Computed values

With r2SCANh, we obtain for LuO(OH) (R-3m) a unit cell volume (hexagonal axes) of 265.2 Å³ and a number of atoms in the cell of 24. Calculations on trigonal NbZr3Hf2N6 (#156) with PET-OMAD-S (machine-learned potential) yield a unit cell volume of 136.4 Å³ and a number of formula units Z of 1. Calculations on hexagonal AlCuNiTi (#187) with r²SCAN yield a unit cell volume of 107.6 Å³ and a number of formula units Z of 2. With r²SCAN, we obtain for 2H-AuAlO2 (P63/mmc) a unit cell volume (Z = 2) of 86.79 Å³. With SG4, we obtain for orthorhombic Ga3InP2Sb2 (#35) a unit cell volume of 404.5 Å³, a number of formula units Z of 2 and a volume per atom of 25.28 Å³. With SevenNet-0 (machine-learned potential), we obtain for tetragonal Cu3Ba2O4Cl2 (#139) a unit cell volume of 446.2 Å³ and a number of formula units Z of 2. Calculations on tetragonal Rh2EuB2N (#139) with r²SCAN yield a unit cell volume (Z = 2) of 147.7 Å³ and a volume per atom of 12.31 Å³. Calculations on tetragonal CuMo (#129) with GGA-PBEsol yield a unit cell volume of 54.66 Å³, a number of formula units Z of 2 and a volume per atom of 13.66 Å³. With LDA, we obtain for L21 SnCoCu2 (remark: not the ground state) a unit cell volume of 207.3 Å³ and a number of formula units Z of 4. With HSE12s, we obtain for tetragonal MoTiSr2O6 (#123) (remark: doubtful: a missing or small moment may come from starting with too little spin, or none) a unit cell volume (Z = 1) of 119.2 Å³. Calculations on tetragonal NiRu2Y3 (#123) with GGA-PBEsol yield a unit cell volume (Z = 1) of 112.7 Å³. Calculations on monoclinic Fe3BaKO6 (#4) with r2SCAN+U yield a unit cell volume of 342.3 Å³ and a number of atoms in the cell of 22. With GGA-PBE, we obtain for orthorhombic CrTeMoO9 (#38) a unit cell volume (24 atoms) of 331.4 Å³. With HSE, we obtain for tetragonal NaCsI2 (#129) a unit cell volume of 394.8 Å³, a number of formula units Z of 2 and a volume per atom of 49.35 Å³. With GGA-PBEsol, we obtain for cubic Rh4Zr4Sb3As (#215) a unit cell volume of 238.3 Å³, a number of formula units Z of 1 and a volume per atom of 19.86 Å³. Calculations on cubic CuIrSc2 (#225) with HSE yield a unit cell volume of 269.4 Å³, a number of formula units Z of 4 and a volume per atom of 16.83 Å³.